Simulation summary

Hf3MoS5Te3 [P3m1, trigonal] / PET-OMat-S (machine-learned potential) (remark: doubtful: it includes the strain energy of another functional's geometry) / energy of formation -1.03 eV per atom
calcite-type ScBO3 [R-3c, rhombohedral] / SCAN / energy of formation -3.31 eV per atom
La3Pt4Si2 [C2/m, monoclinic] / DFT (r2SCAN) / width of hyperbolic range 0.00 eV / mean interband ε2 from 800 to 2500 nm 41
Mn2SnS6 [C2/m, monoclinic] / r2SCAN+rVV10 / calculated least direct gap 0.91 eV / calculated band gap with spin-orbit coupling 0.76 eV